Simulation summary

Calculations on BeHgMgS3 (Imm2, #44) (-3% biaxial strain in the (001) plane) with HSE06 hybrid DFT (remark: without LO-TO splitting) yield a highest Γ-point phonon frequency of 567 cm⁻¹.
Calculations on AlCa2Ru2 (Immm, #71) with r2SCAN meta-GGA yield an average Ca Bader charge of 1.31 e, an average Ru Bader charge of -1.87 e and an average Al Bader charge of 1.12 e.